crystal & space group & case & functional & energy of adsorption of CO from the D4-corrected HSE06 hybrid functional [eV] \\
\hline
SrCrHO2 & P4/mmm & (112) surface & the study of adsorption in HSE06+D4 (starting from r2SCAN's structures) & -0.09 \\